Mn₆Ga₂C (Fm3̄m) by DFT (r2SCAN) (remark: other calculations of this phase find no net moment) => magnetic moment per formula unit 16.52 μB
Cs₂Ti₃O₇ (P2₁/c) by r2SCAN+rVV10 => magnetic moment per formula unit 0.00 μB
MgCrP₂O₇ (P2) by r2SCAN+U => magnetic moment per formula unit 0.00 μB
Ag₂Hg₃S₄ (Pban) by r2SCAN+rVV10 => magnetic moment per formula unit 0.00 μB
KOs₂O₆ (Fd3̄m) by DFT (r2SCAN) (remark: in its own antiferromagnetic order) => magnetic moment per formula unit 0.00 μB
MgGe(BO3)2 (P312) by DFT (r2SCAN) => magnetic moment per formula unit 0.00 μB
TiWC₂ (R3̄m) by DFT (r2SCAN) => magnetic moment per formula unit 0.00 μB
Ca2ScCSb (P4/mmm) by r2SCAN+rVV10 => magnetic moment per formula unit 0.00 μB
K₅Li₄Au (P3̄m1) by DFT (r2SCAN) => magnetic moment per formula unit 0.00 μB
Ni₃Be₄ (R3̄) by DFT (r2SCAN) => magnetic moment per formula unit 0.00 μB
SmPt₂Ge₂ (P4/nmm) by DFT (r2SCAN) (remark: other calculations of this phase find no net moment) => magnetic moment per formula unit 5.68 μB
TlFeCl4 (P21/m) by r2SCAN+U+rVV10 => magnetic moment per formula unit 0.00 μB
Ti₄C₃Bi (R3̄m) by DFT (r2SCAN) => magnetic moment per formula unit 0.00 μB
Ca6Bi2O9 (P2) by DFT (r2SCAN) => magnetic moment per formula unit 0.00 μB
GdNbSiN₄ (Pna2₁) by r2SCAN+rVV10 (remark: the magnetic order is undecided) => magnetic moment per formula unit 0.00 μB
Ni₂PdIn (P4/mmm) by LDA+SOC => magnetic moment per formula unit 0.49 μB